First-principles data

Q: What does DFT (r2SCAN) give for Li₂CsICl₂ (I-42m, tetragonal)?
A: The volume of the conventional unit cell is 708.1 Å³ and the number of atoms in the cell is 24.

Task: estimate the PET-MAD-S 1.6 (machine-learned potential) result for NaLiN6 (P2/m).
Answer: volume of the conventional unit cell 99.20 Å³, number of formula units Z 1 and volume per atom 12.40 Å³

Q: What does r2SCAN+SOC give for SnSi₁₁ (P3m1, trigonal)?
A: The volume of the conventional unit cell is 254.7 Å³, the number of formula units Z is 1 and the volume per atom is 21.23 Å³.

Task: estimate the DFT (r2SCAN) result for BaSiBi₂ (Cmcm, orthorhombic).
Answer: volume of the conventional unit cell (Z = 4) 503.2 Å³

Q: What does r2SCAN+rVV10 give for YbS2Cl2 (P-1)?
A: The volume of the conventional unit cell is 243.9 Å³ and the number of formula units Z is 2.

Task: estimate the DFT-PBE result for CaCd2As2 (P-3m1).
Answer: volume of the conventional unit cell 124.2 Å³ and number of atoms in the cell 5

Task: estimate the DFT-PBEsol result for SrCaY₂Au₄Zn₄ (C2/m, monoclinic).
Answer: volume of the conventional unit cell 517.5 Å³, number of formula units Z 2 and volume per atom 21.56 Å³

Q: What does DFT (r2SCAN) give for BaF2 (P-62m)?
A: The volume of the conventional unit cell (Z = 3) is 159.8 Å³.

Task: estimate the SG4 result for CsH₂N (P2₁/m, monoclinic).
Answer: volume of the conventional unit cell 141.1 Å³, number of formula units Z 2 and volume per atom 17.64 Å³

Task: estimate the SevenNet-0+D3(BJ) (machine-learned potential) result for Ba₂ZrTiO₆ (P4/mmm, tetragonal).
Answer: volume of the conventional unit cell 140.0 Å³ and number of formula units Z 1

Q: What does DFT (r2SCAN) give for Sr₆YGa(BO₃)₆ (R-3, rhombohedral)?
A: The volume of the conventional unit cell (hexagonal axes) is 1175 Å³ and the number of atoms in the cell is 96.

Q: What does SevenNet-l3i5+D3(BJ) (machine-learned potential) give for ScInO₃ (P6₃/mmc, hexagonal)?
A: The volume of the conventional unit cell (10 atoms) is 130.3 Å³.

Task: estimate the rigid-ion Morse (force field) result for Ca₂SnO₄ (I4/mmm, tetragonal).
Answer: volume of the conventional unit cell (Z = 2) 191.8 Å³

Q: What does MACE-MPA-0 (machine-learned potential) give for CsErTe₂ (R-3m, rhombohedral)?
A: The volume of the conventional unit cell (hexagonal axes, 12 atoms) is 476.9 Å³.

Task: estimate the hybrid DFT (HSE06) result for Sn₄Hg₂Se₃Te₃ (Pm, monoclinic).
Answer: volume of the conventional unit cell (12 atoms) 373.6 Å³ and volume per atom 31.13 Å³

Task: estimate the PET-OMat-S (machine-learned potential) result for Li2NbVF6 (R3).
Answer: volume of the conventional unit cell (hexagonal axes) 367.7 Å³ and number of atoms in the cell 30

Task: estimate the r2SCAN+rVV10 result for SnNbO₄ (Cm, monoclinic).
Answer: volume of the conventional unit cell (Z = 4) 314.9 Å³ and volume per atom 13.12 Å³

Q: What does Stillinger-Weber (force field) give for Hg₂STe (R3m, rhombohedral)?
A: The volume of the conventional unit cell (hexagonal axes) is 696.2 Å³, the number of formula units Z is 6 and the volume per atom is 29.01 Å³.

Q: What does r2SCAN+rVV10 give for SrAgGe (P6₃/mmc, hexagonal)?
A: The volume of the conventional unit cell (Z = 2) is 151.4 Å³.

Task: estimate the DFT (r2SCAN) result for La(AsF₆)F₂ (C2/c, monoclinic).
Answer: volume of the conventional unit cell (Z = 4) 734.4 Å³ and volume per atom 18.36 Å³

Q: What does SOGGA11 give for Sr2Au6Sn (C2/m) (remark: doubtful: it relaxed to a cell whose proportions differ from the given one's by over 8%)?
A: The volume of the conventional unit cell is 422.9 Å³ and the number of formula units Z is 2.

Task: estimate the rVV10 result for TiBr₂ (R3m, rhombohedral).
Answer: volume of the conventional unit cell (hexagonal axes, 9 atoms) 210.0 Å³ and volume per atom 23.34 Å³

Q: What does DFT-PBEsol give for rock-salt TiC?
A: The volume of the conventional unit cell is 79.21 Å³ and the number of formula units Z is 4.

Task: estimate the SevenNet-l3i5+D3(BJ) (machine-learned potential) result for CdSiP₂ (I-42d, tetragonal).
Answer: volume of the conventional unit cell (16 atoms) 334.4 Å³